Calculations on Ga$_{3}$Mg$_{2}$Rh$_{4}$ (C2/m) with r2SCAN yield an absorption cross section per unit volume of a small sphere in water from 400 to 700 nm of 18 μm²/μm³ and an absorption cross section per unit volume of a small sphere in water from 700 to 1350 nm of 6.9 μm²/μm³.
With r2SCAN, we obtain for Co$_{3}$RhTi$_{4}$ (R-3m) an absorption cross section per unit volume of a small sphere in water from 400 to 700 nm of 8.3 μm²/μm³ and an absorption cross section per unit volume of a small sphere in water from 700 to 1350 nm of 5.8 μm²/μm³.
Calculations on CuFeSc$_{2}$ (P4/mmm) with r2SCAN yield an absorption cross section per unit volume of a small sphere in water from 400 to 700 nm of 22 μm²/μm³ and an absorption cross section per unit volume of a small sphere in water from 700 to 1350 nm of 7.4 μm²/μm³.
Calculations on Co$_{3}$Ga$_{8}$Rh$_{2}$ (Cmmm) with r2SCAN yield an absorption cross section per unit volume of a small sphere in water from 400 to 700 nm of 20 μm²/μm³ and an absorption cross section per unit volume of a small sphere in water from 700 to 1350 nm of 5.2 μm²/μm³.
With r2SCAN, we obtain for Li$_{2}$N$_{5}$Ta$_{3}$ (C2/m) an absorption cross section per unit volume of a small sphere in water from 400 to 700 nm of 18 μm²/μm³ and an absorption cross section per unit volume of a small sphere in water from 700 to 1350 nm of 13 μm²/μm³.
Calculations on Ge$_{3}$Rh$_{2}$RuSc$_{3}$ (Amm2) with r2SCAN yield an absorption cross section per unit volume of a small sphere in water from 400 to 700 nm of 14 μm²/μm³ and an absorption cross section per unit volume of a small sphere in water from 700 to 1350 nm of 4.8 μm²/μm³.
Calculations on Ba$_{2}$Ir$_{3}$Sn$_{4}$Zn (P-4m2) with r2SCAN yield an absorption cross section per unit volume of a small sphere in water from 400 to 700 nm of 27 μm²/μm³ and an absorption cross section per unit volume of a small sphere in water from 700 to 1350 nm of 6.3 μm²/μm³.
Calculations on Cr$_{2}$CuO$_{8}$Pu (Cmmm) with r²SCAN+U yield an absorption cross section per unit volume of a small sphere in water from 400 to 700 nm of 13 μm²/μm³ and an absorption cross section per unit volume of a small sphere in water from 700 to 1350 nm of 7.3 μm²/μm³.
Calculations on InPt$_{5}$Zn$_{4}$ (P4/mmm) with r2SCAN yield an absorption cross section per unit volume of a small sphere in water from 400 to 700 nm of 20 μm²/μm³ and an absorption cross section per unit volume of a small sphere in water from 700 to 1350 nm of 5.5 μm²/μm³.
With r²SCAN+rVV10, we obtain for AuBa$_{2}$CuN (P4/mmm) an absorption cross section per unit volume of a small sphere in water from 400 to 700 nm of 23 μm²/μm³ and an absorption cross section per unit volume of a small sphere in water from 700 to 1350 nm of 15 μm²/μm³.
Calculations on Cu$_{9}$Mg$_{2}$Y (P6$_{3}$/mmc) with r2SCAN yield an absorption cross section per unit volume of a small sphere in water from 400 to 700 nm of 22 μm²/μm³ and an absorption cross section per unit volume of a small sphere in water from 700 to 1350 nm of 2.0 μm²/μm³.
With r2SCAN, we obtain for B$_{6}$Mg$_{2}$Nb (P6/mmm) an absorption cross section per unit volume of a small sphere in water from 400 to 700 nm of 13 μm²/μm³ and an absorption cross section per unit volume of a small sphere in water from 700 to 1350 nm of 3.1 μm²/μm³.
Calculations on Fe$_{2}$RhTa (P4/mmm) with r2SCAN yield an absorption cross section per unit volume of a small sphere in water from 400 to 700 nm of 7.4 μm²/μm³ and an absorption cross section per unit volume of a small sphere in water from 700 to 1350 nm of 3.8 μm²/μm³.
Calculations on Li5HgCd4 (P4/mmm) with r2SCAN yield an absorption cross section per unit volume of a small sphere in water from 400 to 700 nm of 10 μm²/μm³ and an absorption cross section per unit volume of a small sphere in water from 700 to 1350 nm of 2.5 μm²/μm³.
Calculations on IrRuV (Cmcm) with r2SCAN yield an absorption cross section per unit volume of a small sphere in water from 400 to 700 nm of 6.2 μm²/μm³ and an absorption cross section per unit volume of a small sphere in water from 700 to 1350 nm of 3.0 μm²/μm³.
With r2SCAN, we obtain for BaRh2Sn2 (Fddd) an absorption cross section per unit volume of a small sphere in water from 400 to 700 nm of 23 μm²/μm³ and an absorption cross section per unit volume of a small sphere in water from 700 to 1350 nm of 9.3 μm²/μm³.
With r2SCAN, we obtain for RhSi$_{2}$Y (Cmcm) an absorption cross section per unit volume of a small sphere in water from 400 to 700 nm of 20 μm²/μm³ and an absorption cross section per unit volume of a small sphere in water from 700 to 1350 nm of 7.4 μm²/μm³.
Calculations on Ca$_{2}$LaS$_{3}$ (Immm) with r2SCAN yield an absorption cross section per unit volume of a small sphere in water from 400 to 700 nm of 6.7 μm²/μm³ and an absorption cross section per unit volume of a small sphere in water from 700 to 1350 nm of 29 μm²/μm³.
With r2SCAN, we obtain for CoNbRhZn (F-43m) an absorption cross section per unit volume of a small sphere in water from 400 to 700 nm of 7.5 μm²/μm³ and an absorption cross section per unit volume of a small sphere in water from 700 to 1350 nm of 3.4 μm²/μm³.
Calculations on Ag$_{2}$InSn (P4/mmm) with r2SCAN yield an absorption cross section per unit volume of a small sphere in water from 400 to 700 nm of 12 μm²/μm³ and an absorption cross section per unit volume of a small sphere in water from 700 to 1350 nm of 2.1 μm²/μm³.
With r2SCAN, we obtain for CrMo$_{2}$Ti (F-43m) an absorption cross section per unit volume of a small sphere in water from 400 to 700 nm of 9.4 μm²/μm³ and an absorption cross section per unit volume of a small sphere in water from 700 to 1350 nm of 3.8 μm²/μm³.
With r2SCAN, we obtain for Fe5Pd (Cmmm) an absorption cross section per unit volume of a small sphere in water from 400 to 700 nm of 17 μm²/μm³ and an absorption cross section per unit volume of a small sphere in water from 700 to 1350 nm of 5.0 μm²/μm³.
With r2SCAN, we obtain for Pt$_{9}$ScY$_{2}$ (P4/mmm) an absorption cross section per unit volume of a small sphere in water from 400 to 700 nm of 7.9 μm²/μm³ and an absorption cross section per unit volume of a small sphere in water from 700 to 1350 nm of 5.0 μm²/μm³.
Calculations on Ca$_{3}$In$_{12}$Mg (P4/mmm) with r2SCAN yield an absorption cross section per unit volume of a small sphere in water from 400 to 700 nm of 8.4 μm²/μm³ and an absorption cross section per unit volume of a small sphere in water from 700 to 1350 nm of 1.6 μm²/μm³.